Computed values

We ran Meep, on r2SCAN on CoSn2 (I4/mcm) and found that its wire-grid extinction ratio (ER) at λ = 365 nm is 45.3 dB and its TM transmittance of the wire-grid polarizer at 365 nm is 62 %.
When triclinic NiV2O6 is calculated with Meep, on r2SCAN+U with the gap of HSE06, the wire-grid extinction ratio (ER) at λ = 365 nm is 1.3 dB and the TM transmittance of the wire-grid polarizer at 365 nm is 95 %.
We ran Meep, on r2SCAN+U with the gap of HSE06 on SnVO4 (Cmmm) and found that its wire-grid extinction ratio (ER) at λ = 365 nm is 1.5 dB and its TM transmittance of the wire-grid polarizer at 365 nm is 93 %.